Compound & Space group & System & Theory & Remark & Result \\
\hline
MgTiIrPt & F-43m & 193Ir Mössbauer parameters & r2SCAN meta-GGA & - & chemical isomer shift of Ir relative to iridium metal 0.96 mm/s; Mössbauer quadrupole splitting of iridium 0.00 mm/s \\
TlGeSbBr6 & P312 & - & SCAN+rVV10 & - & cell volume per atom 34.8 Å3/atom \\
TaSe2H & R3m & - & mBEEF & - & mh* (harmonic average over directions) 0.992 mₑ \\
Cd4TeSe2S & I-42m & - & HSE06+SOC & - & undoped electrical conductivity over relaxation time along the a axis at 900 K 0.00061 ×10¹⁸ per Ω m s; σc/τ (undoped, 900 K) 0.00063 ×10¹⁸ per Ω m s \\
P4mm BaTiO3(100) on I4/mmm KrF2(101) & - & - & r2SCAN+rVV10 & - & minimum distance across the interface d_min 2.38 Å \\
La5InTe4 & I4/m & - & r2SCAN+rVV10 & - & shear modulus 28.4 GPa; Young's modulus 72.9 GPa; lateral contraction ratio ν 0.28; mass per unit volume 6.41 g cm⁻³; bulk modulus of elasticity 55.8 GPa; universal anisotropy 3.0 \\
ZnAl2SnN4 & P1 & - & r2SCAN meta-GGA & - & formation energy per atom -0.78 eV atom⁻¹ \\
RhPO4 & Imma & - & r2SCAN meta-GGA & without LO-TO splitting & highest-frequency Γ mode without LO–TO splitting 1176 1/cm \\
GdCl2F & C2/c & - & r2SCAN meta-GGA & - & maximum spin moment within an atomic sphere 6.84 μ_B \\
Ca2Ni3Sn2 & Pmma & - & r2SCAN meta-GGA & - & R(450 nm) 48 %; R(550 nm) 53 %; R(633 nm) 54 %; R(650 nm) 55 % \\
film of monoclinic Cu2GeS3(010) on cubic Si(100), lattice match 2 & - & - & r2SCAN+rVV10 & - & work of separation W_sep 1.55 J m⁻²; minimum distance across the interface d_min 2.17 Å; interfacial dipole 0.407 eV \\
Hf4SiC2S & P-6m2 & - & r2SCAN meta-GGA & - & lightness in the CIE L*a*b* color space 77; CIELAB a* (+ red, − green) 2; CIELAB yellow-blue coordinate b* 7; C* 7 \\
Ba3AlO & Pm-3m & - & r2SCAN+rVV10 & - & net magnetization 0.15 μB/atom \\
Mn3Ni12Sn & P4/mmm & - & r2SCAN meta-GGA & - & occupation n_3d per Mn atom 5.7; barycentre of the filled part of the Mn 3d band referenced to the Fermi energy -2.56 eV; occupation n_3d per Ni atom 8.8; barycentre of the filled part of the Ni 3d band referenced to the Fermi energy -2.08 eV; occupation n_5s per Sn atom 1.5; barycentre of the filled part of the Sn 5s band referenced to the Fermi energy -8.72 eV \\
Zr2CoP & Amm2 & - & r2SCAN meta-GGA & - & stiffness matrix element C11 224 GPa; stiffness matrix element C12 129 GPa; stiffness matrix element C13 88.7 GPa; stiffness matrix element C22 227 GPa; stiffness matrix element C23 86.8 GPa; stiffness matrix element C33 273 GPa \\
AgCdTiNbO6 & R3 & - & HSE06, of the electrons alone, at long wavelengths & - & birefringence Δn 0.133; n 2.289 \\